Calculated properties

According to hybrid DFT (HSE06), As2Se5 (space group Fdd2) has a theoretical band gap of 2.4 eV.

According to DFT (r2SCAN), Au3LiCs2F12 (space group No. 148) has an effective mass of electrons of 15.00 m₀.

According to DFT (r2SCAN), InBa2O4 (space group No. 139) has a lattice constant a of 4.223 Å, a lattice constant c of 13.27 Å, a calculated density of 6.365 g/cc and a mean distance to the closest neighbouring atom of 2.255 Å.

According to DFT (r2SCAN), NaNbN2 (space group P2/c) has a theoretical band gap of 1.6 eV.

According to DFT (r2SCAN), magnesite (magnesium carbonate) (space group No. 167) has a mean Mg on-site force constant of 153 N/m, a mean C on-site force constant of 937 N/m and a mean O on-site force constant of 422 N/m.

According to DFT (r2SCAN), Sn3In3Au4 (space group No. 8) has an average Bader volume of Au of 25.2 Å^3, an average Bader volume of In of 21.6 Å^3 and an average Bader volume of Sn of 23.5 Å^3.

According to vdW-DF-cx, Sn3CuLa (space group No. 107) has a density of electronic states g(E) within roughly 0.2 eV on either side of the Fermi level of 0.474 states/eV per atom.

At the DFT (r2SCAN) level, CoYSi2 (space group No. 63) shows an Y phonon band center of 147 cm^-1, a Co phonon band center of 213 cm^-1 and a Si phonon band center of 286 cm^-1.

According to SCAN+rVV10, C8H12Cl4N4O2V2 (space group No. 2) (0.5 GPa) has a net magnetization of 0.1 μB per atom.

According to r2SCAN+rVV10, C12H12N6O8 (space group No. 14) has an electron occupation of the 2p subshell per carbon atom of 2.3, a VBM-referenced center of mass of the occupied C 2p partial DOS of -6.01 eV, an electron occupation of the 1s subshell per hydrogen atom of 0.6, a VBM-referenced center of mass of the occupied H 1s partial DOS of -6.57 eV, an electron occupation of the 2p subshell per oxygen atom of 4.6 and a VBM-referenced center of mass of the occupied O 2p partial DOS of -3.07 eV.

According to r2SCAN+rVV10, the orthorhombic perovskite-structured SrHfO3 (001)–Ag (111) interface (remark: this method failed a lab check: a work of adhesion's change between two substrates) has a reversible work per unit area to separate the interface into two free surfaces of 0.84 J m⁻², a Wad (capped at 2γ_metal) of 0.84 J m⁻² and a wetting angle of 109 degrees.

At the DFT (r2SCAN) level, Ni9V2Ge (space group No. 123) shows a ħω_p of 1.99 eV, a vF,rms of 1.44 ×10⁵ m/s, a ρλ of 19.5 ×10⁻¹⁶ Ω m², a smallest principal plasma frequency of 1.65 eV, a maximum Drude plasma frequency of 2.14 eV and a figure of merit ρλ along the optimal transport axis of 17.2 ×10⁻¹⁶ Ω m².

According to MACE-MPA-0+D3(BJ) (machine-learned potential), CdIn2SiO6 (space group R3) has a formation energy per atom of -2.0 eV per atom.

At the r2SCAN+rVV10 level, RuRb2BrCl5 (space group No. 107) shows an energy above the convex hull of 3 meV per atom, an E_coh per atom of 3.33 eV per atom and a calculated density of 3.61 g/cc.

According to DFT (r2SCAN), Bi2IrCa8 (space group No. 12) has a distance between the nearest calcium and iridium atoms of 2.90 Å and a distance between the nearest calcium and bismuth atoms of 3.28 Å.

At the r2SCAN+rVV10 level, P-31c Ti3O (0001) deposited on R-3m SnSb2Te4 (0001) shows a minimum atom–atom distance between film and substrate of 2.67 Å and an interface dipole Δ of 0.54 eV.

At the hybrid DFT (HSE06) level, CuBC4N4 (space group P-43m) shows an ε∞ of 2.79, a refractive index of 1.67, a birefringence of 0.000, an optical reflectivity at photon energies below Eg of 0.063 and an electronic polarizability of 14.0 Å³ per formula unit.

According to r2SCAN with spin–orbit coupling, holes in karrooite (magnesium dititanate) (space group No. 63) has an absolute Seebeck coefficient S(T = 600 K) at doping level N = 1e+18 cm⁻³ of 825 uV/K, an absolute Seebeck coefficient S(T = 600 K) at doping level N = 1e+19 cm⁻³ of 627 uV/K, an absolute Seebeck coefficient S(T = 600 K) at doping level N = 1e+20 cm⁻³ of 430 uV/K and an absolute Seebeck coefficient S(T = 600 K) at doping level N = 1e+21 cm⁻³ of 238 uV/K.

At the r2SCAN with spin–orbit coupling level, mobile electrons in CdNa2Cl4 (space group No. 55) shows an absolute Seebeck coefficient S(T = 600 K) at doping level N = 1e+18 cm⁻³ of -478 uV/K, an absolute Seebeck coefficient S(T = 600 K) at doping level N = 1e+19 cm⁻³ of -283 uV/K and an absolute Seebeck coefficient S(T = 600 K) at doping level N = 1e+20 cm⁻³ of -114 uV/K.

At the DFT (r2SCAN) level, Fe4CoB2P (space group I4/mcm) shows a 11 component of the elastic stiffness tensor in Voigt notation of 308 GPa, a 12 component of the elastic stiffness tensor in Voigt notation of 95.8 GPa, a 13 component of the elastic stiffness tensor in Voigt notation of 164 GPa, a 33 component of the elastic stiffness tensor in Voigt notation of 276 GPa, a 44 component of the elastic stiffness tensor in Voigt notation of 119 GPa and a 66 component of the elastic stiffness tensor in Voigt notation of 133 GPa.

According to PBEsol0+SOC, Pb2AgBr5 (space group No. 15) (2 GPa) has a theoretical direct gap Eg,dir of 3.043 eV.

At the DFT (r2SCAN) level, BiZnCa2N (space group No. 123) (T = 600 K) shows a phonon frequency at 50% of cumulative κ_lat (grain size 100 nm) of 65 cm^-1 and a phonon frequency at 90% of cumulative κ_lat (grain size 100 nm) of 207 cm^-1.

According to DFT (r2SCAN), Cu2PrNaF8 (space group No. 97) has a density of states effective mass for electrons of 30 m₀, an effective density of states in the conduction band at room temperature of 4.1e+21 cm^-3, a gap to the next-higher conduction band in the same spin channel of 0.00 eV, a hole effective mass mp* of 42 m₀, a m*_DOS,h of 18 m₀ and an effective density of states for holes at room temperature of 1.9e+21 cm^-3.

According to r2SCAN shifted to the HSE06 gap, LiSc2Cl6 (space group R3) has a RI at 589 nm (polarization ⊥ c) of 1.92 and a RI at 589 nm (along c) of 3.16.

According to hybrid DFT (HSE06), Ni2CoW2Si4 (space group No. 44) has a density of electronic states g(E) within roughly 0.4 eV on either side of the Fermi level of 0.314 states/eV per atom.

According to HSE06 with spin–orbit coupling, holes in SrBr2·H2O (space group Pnma) has an absolute Seebeck coefficient S(T = 600 K) at doping level N = 1e+18 cm⁻³ of 653 uV/K, an absolute Seebeck coefficient S(T = 600 K) at doping level N = 1e+19 cm⁻³ of 456 uV/K, an absolute Seebeck coefficient S(T = 600 K) at doping level N = 1e+20 cm⁻³ of 264 uV/K and an absolute Seebeck coefficient S(T = 600 K) at doping level N = 1e+21 cm⁻³ of 109 uV/K.

According to DFT (r2SCAN), TiAg2 (space group P6/mmm) has a formation energy per atom of 0.1 eV per atom.

At the r2SCAN with HSE06 band edges level, a Ti3Ga/H-terminated diamond (100) Schottky contact (remark: this method failed its lab check) shows an n-type barrier height of 4.50 eV and a p-type barrier height of 0.80 eV.

At the DFT (r2SCAN) level, Cu2BeSiS4 (space group No. 38) shows a direction-averaged hole mass mh (harmonic mean) of 0.610 m₀.

According to r2SCAN+rVV10, ThAu2Na2Te4 (space group No. 12) has a mh* (∥ b) of 0.13 m₀, a hole effective mass at 10 degrees from the crystallographic c direction of 1.4 m₀ and a hole effective mass at 10° from the a* axis of 2.3 m₀.

According to r2SCAN+rVV10, γ-selenium dioxide (space group No. 26) has an energy above the convex hull of 0.0 meV per atom, an E_coh per atom of 3.55 eV per atom and a calculated density of 4.42 g/cc. Experimentally, SeO2 (selenolite, tetragonal, P42/mbc) has a density of 4.161 g/cm³ (299 K, X-ray diffraction).

According to DFT (r2SCAN), c-Zr3N4 (space group I-43d) has a 11 component of the elastic stiffness tensor in Voigt notation of 361 GPa, a 12 component of the elastic stiffness tensor in Voigt notation of 109 GPa and a 44 component of the elastic stiffness tensor in Voigt notation of 99.5 GPa.